Computed values

r2SCAN gives KEuPdO3 (C2/m) an electrons per atom (filled shells, K 3p) of 5.9, a band centre from the valence band top (filled shells, K 3p) of -13.09 eV, an electrons per atom (filled shells, Eu 5d) of 1.2, a band centre from the valence band top (filled shells, Eu 5d) of -3.26 eV, an electrons per atom (filled shells, Eu 4f) of 6.3 and a band centre from the valence band top (filled shells, Eu 4f) of -1.18 eV.
r²SCAN+U predicts that MgCoBO4 (Pnma) has an electrons per atom (filled shells, Co 3d) of 7.2, a band centre from the valence band top (filled shells, Co 3d) of -1.73 eV, an electrons per atom (filled shells, B 2p) of 0.9, a band centre from the valence band top (filled shells, B 2p) of -5.29 eV, an electrons per atom (filled shells, O 2p) of 5.1 and a band centre from the valence band top (filled shells, O 2p) of -3.24 eV.
r2SCAN predicts that CsZn4SbO7 (P63mc) has an electrons per atom (filled shells, Cs 5p) of 5.9, a band centre from the valence band top (filled shells, Cs 5p) of -5.95 eV, an electrons per atom (filled shells, Zn 3d) of 9.9, a band centre from the valence band top (filled shells, Zn 3d) of -4.44 eV, an electrons per atom (filled shells, Sb 5s) of 0.7 and a band centre from the valence band top (filled shells, Sb 5s) of -8.24 eV.
r2SCAN predicts that LaPdPtAl (R3m) has an electrons per atom (filled shells, La 5d) of 2.0, a band centre from the Fermi level (filled shells, La 5d) of -2.69 eV, an electrons per atom (filled shells, La 4f) of 0.2, a band centre from the Fermi level (filled shells, La 4f) of -2.28 eV, an electrons per atom (filled shells, Pd 4d) of 9.3 and a band centre from the Fermi level (filled shells, Pd 4d) of -3.47 eV.